Simulation summary

[SevenNet-0 (machine-learned potential)] NiZnGa (No. 131): cell volume (Z = 2) = 91.21 Å³
[OFR2] Hf2AgN (No. 194): cell volume = 125.7 Å³, number of formula units Z = 2
[N12] SrTeO4 (C2/c): cell volume = 341.3 Å³, number of formula units Z = 4, volume per atom = 14.22 Å³
[DFT (PBE)] defect chalcopyrite HgGa2Se4 (I-4): cell volume = 380.1 Å³, number of atoms in the cell = 14
[DFT (PBE)] alpha-Ti (P63/mmc): cell volume = 34.81 Å³, number of atoms in the cell = 2, volume per atom = 17.41 Å³
[r2SCAN meta-GGA] Hg3SnF6 (No. 148): cell volume (hexagonal axes) = 536.4 Å³, number of formula units Z = 3, volume per atom = 17.88 Å³
[r2SCAN meta-GGA] PbPt2O6 (No. 15): cell volume (36 atoms) = 488.5 Å³
[r2SCAN+rVV10] Cd4Al6O13 (No. 217): cell volume = 645.4 Å³, number of formula units Z = 2, volume per atom = 14.03 Å³
[r2SCAN meta-GGA] ScTa6C3S6 (No. 12): cell volume (32 atoms) = 510.7 Å³
[DFT (PBEsol)] Tl2Ga2SeTe2S (No. 6): cell volume = 431.8 Å³, number of atoms in the cell = 16, volume per atom = 26.99 Å³
[DFT (PBEsol)] NiSn3 (No. 176): cell volume (8 atoms) = 170.7 Å³
[r2SCAN+SOC] Ag4SrP2 (R-3m): cell volume (hexagonal axes, Z = 3) = 416.9 Å³
[DFT (PBEsol)] UAgCu4 (No. 216) (remark: not the ground state): cell volume (Z = 4) = 348.0 Å³
[r2SCAN meta-GGA] K3AuHgC16 (No. 187): cell volume = 323.0 Å³, number of atoms in the cell = 21
[r2SCAN+rVV10] Fe6Ge5 (No. 12): cell volume = 572.4 Å³, number of atoms in the cell = 44, volume per atom = 13.01 Å³
[SevenNet-0 (machine-learned potential)] PbSrHf2O6 (No. 123): cell volume = 142.6 Å³, number of formula units Z = 1
[PET-OMAD-S (machine-learned potential)] Ti2CdPb (No. 74): cell volume (Z = 8) = 605.4 Å³, volume per atom = 18.92 Å³
[r2SCAN meta-GGA] Chevrel-phase TlMo6Se8: cell volume (hexagonal axes) = 1003 Å³, number of formula units Z = 3
[r2SCAN+rVV10] Cs2MgGeTe4 (No. 15): cell volume = 2616 Å³, number of atoms in the cell = 64
[PET-OMAD-S (machine-learned potential)] CaPdCuGa (No. 160): cell volume (hexagonal axes, Z = 3) = 230.1 Å³
[r2SCAN+rVV10] ScOF (C2/m): cell volume (Z = 8) = 341.0 Å³
[r2SCAN meta-GGA] BaMoO4 (P21/m): cell volume (Z = 2) = 205.9 Å³
[PET-OMat-S+D3(BJ) (machine-learned potential)] InGaAlSb2As (No. 6): cell volume = 345.1 Å³, number of atoms in the cell = 12
[r2SCAN meta-GGA] CuCd (No. 221): cell volume (Z = 1) = 31.34 Å³